Calculated properties

formula	space group	functional	result
La5Si3P	P63/mcm, no. 193	r²SCAN	zz component of the Si electric-field-gradient tensor in its principal axis system 2.88 ×10²¹ V/m²; electric field gradient asymmetry η at the silicon nucleus 0.22; zz component of the P electric-field-gradient tensor in its principal axis system -0.98 ×10²¹ V/m²; electric field gradient asymmetry η at the phosphorus nucleus 0.00
ScWFe4	F-43m, no. 216	r²SCAN	zz component of the Sc electric-field-gradient tensor in its principal axis system 0.00 ×10²¹ V/m²; zz component of the W electric-field-gradient tensor in its principal axis system 0.00 ×10²¹ V/m²; zz component of the Fe electric-field-gradient tensor in its principal axis system -5.79 ×10²¹ V/m²; electric field gradient asymmetry η at the iron nucleus 0.00
Ca5LaGa6	Cmmm, no. 65	r²SCAN	zz component of the La electric-field-gradient tensor in its principal axis system -1.64 ×10²¹ V/m²; electric field gradient asymmetry η at the lanthanum nucleus 0.45; magnitude of the La quadrupole coupling constant 8.17 MHz; highest-frequency La NQR line 1.71 MHz
Ti2Zn5Al	Pbam, no. 55	r²SCAN	zz component of the Ti electric-field-gradient tensor in its principal axis system 0.28 ×10²¹ V/m²; electric field gradient asymmetry η at the titanium nucleus 0.21; magnitude of the Ti quadrupole coupling constant 1.65 MHz; highest-frequency Ti NQR line 0.351 MHz; zz component of the Al electric-field-gradient tensor in its principal axis system 2.85 ×10²¹ V/m²; electric field gradient asymmetry η at the aluminum nucleus 0.01